r2SCAN run on monoclinic Sc4Zr2Si6O19N2 in C2/m finished: volume = 11.7 Å³/atom
PET-OMat-S (machine-learned potential) run on In3GaAs3Sb in Pm, -1.5% uniaxial strain along [001] (remark: without LO-TO splitting) finished: highest zone-center phonon frequency = 211 cm-1
r2SCAN run on monoclinic RhAu2In2Bi2 in C2/m finished: elastic constant (C46) = 19.4 GPa
r2SCAN run on (10-10) hexagonal La3CrAl3Ge2 surface in P-62m, 12.4 Å slab finished: mean distance to the nearest neighbour = 2.831 Å, distance between the film's outermost nuclei = 11.43 Å, shortest distance between two atoms = 2.681 Å
r2SCAN+U run on tetragonal Ca3Fe2O6 in I4/mmm finished: net magnetic moment = 0.00 μB/atom
HSE06 run on (0 0 1) HZO surface in P-1, outermost layer O, subsurface O and Zr, from the bulk band edges finished: surface electron affinity = 2.88 eV
r2SCAN run on tetragonal PdPt2Zn4 in I4/mmm finished: absorption of a small sphere in water (400 to 700 nm) = 24 μm²/μm³, absorption of a small sphere in water (700 to 1350 nm) = 4.1 μm²/μm³
r2SCAN with HSE06 band edges run on rhombohedral indium gallium zinc oxide in R3m, erbium incorporated on the gallium sublattice (ErGa), at the allowed chemical potentials that minimize its formation energy finished: formation energy with Fermi level in mid gap = 1.05 eV
AMSET without the carriers' screening of phonons (r2SCAN's bands fitted to HSE06's, with spin-orbit coupling) run on triclinic OsW2Te4 in P-1, temperature: 600, bands: hse06, carriers: electrons, doping: 19 finished: mobility of electrons at 600 K by AMSET = 188 cm²/(V s), mobility of electrons at 600 K by AMSET along the second-best axis = 208 cm²/(V s), share of polar phonons in the pure crystal's scattering of electrons at 600 K = 86 %, rate at which polar phonons scatter electrons in the pure crystal at 600 K = 10.5 per ps, mobility with 10¹⁹ electrons per cm³ at 600 K by AMSET = 113 cm²/(V s), conductivity with 10¹⁹ electrons per cm³ at 600 K by AMSET = 184 S/cm
Boltzmann equation in PET-MAD, on a structure that the potential relaxed and DFT didn't run on tetragonal Be4SiP2Se3 in I-4m2, temperature: 300 finished: mean lattice thermal conductivity at 300 K by the Boltzmann equation in a learned potential = 59.68 W/(m K), lattice thermal conductivity in its best direction at 300 K by the Boltzmann equation in a learned potential = 72.06 W/(m K), lattice thermal conductivity in its worst direction at 300 K by the Boltzmann equation in a learned potential = 34.94 W/(m K), ratio of the best direction's lattice thermal conductivity to the worst's at 300 K by the Boltzmann equation in a learned potential = 2.06, mean lattice thermal conductivity with one isotope of each element at 300 K by the Boltzmann equation in a learned potential = 82.28 W/(m K), mean width of the phonons, as a share of their frequency, at 300 K by the Boltzmann equation in a learned potential = 0.22 %
r2SCAN run on Sc3MgIr8 in P3m1 finished: resistivity times mean free path along worst axis = 31.5 ×10⁻¹⁶ Ω m²
r2SCAN run on tetragonal AuNpN in P4/nmm finished: plasma frequency = 2.24 eV, rms Fermi velocity = 2.77 ×10⁵ m/s, resistivity times mean free path = 36.5 ×10⁻¹⁶ Ω m², lowest plasma frequency = 0.85 eV, highest plasma frequency = 2.67 eV, resistivity times mean free path along best axis = 25.7 ×10⁻¹⁶ Ω m²
r2SCAN+rVV10 run on orthorhombic La2SbN in Pnma finished: hole mass (along b) = 0.11 m_e, hole mass (along a) = 0.47 m_e, hole mass (along c) = 5.5 m_e
HSE06 + SOC run on half-Heusler ScAuSn finished: undoped Seebeck coefficient with scattering by density of states (300 K) = 148 μV/K, undoped Seebeck coefficient with scattering by density of states (600 K) = 77 μV/K, undoped Seebeck coefficient with scattering by density of states (900 K) = 53 μV/K
r2SCAN+rVV10 run on monoclinic Ba2CaAs2 in P2_1/c finished: elastic constant (C44) = 12.6 GPa, elastic constant (C55) = 13.3 GPa, elastic constant (C66) = 18.3 GPa, elastic constant (C15) = -3.9 GPa, elastic constant (C25) = 0.8 GPa, elastic constant (C35) = 1.0 GPa
r2SCAN + SOC run on monoclinic YScO2Se in P2_1/m, conduction-band electrons finished: Seebeck coefficient at 600 K (doping 1e+18 per cm³) = -618 μV/K, Seebeck coefficient at 600 K (doping 1e+19 per cm³) = -420 μV/K, Seebeck coefficient at 600 K (doping 1e+20 per cm³) = -230 μV/K, Seebeck coefficient at 600 K (doping 1e+21 per cm³) = -81 μV/K
r2SCAN+rVV10 run on rhombohedral Cd4Te3Se in R3m finished: hole mass (in the ab plane) = 0.48 m_e, hole mass (along c) = 3.6 m_e
r2SCAN run on monoclinic Zr3W3C5 in Cm, +2% (001) biaxial strain finished: longest distance from C to its first shell of neighbours = 2.394 Å, strain normal to the (001) plane = -1.226 %
r2SCAN run on (10-14) rhombohedral ZrTaC2 surface in R-3m, outermost layer ZrTaC2, subsurface ZrTaC2 finished: tensile surface stress averaged over directions = 3.6 N/m
r2SCAN+rVV10 run on MnPt (001)/Bi2TeO5 (100) junction finished: shortest distance across = 2.00 Å, interface dipole = -0.11 eV
r2SCAN+U run on triclinic Zn2Cr5(PO4)6 in P-1 finished: electrons per atom (filled shells, O 2p) = 5.1, band centre from the valence band top (filled shells, O 2p) = -5.86 eV
r2SCAN+rVV10 run on orthorhombic RbTl4Br2Cl3 in Immm finished: electron mass (along b) = 0.38 m_e, electron mass (along a) = 0.42 m_e, electron mass (along c) = 3.1 m_e
r2SCAN run on tetragonal Y2Ir4GeSi3 in P-4m2 finished: volume = 16.8 Å³/atom
r2SCAN run on Ba5Sc6O14 in Cmc21 finished: energy above hull = 128 meV/atom, cohesive energy = 6.33 eV/atom, density = 4.26 g/cm³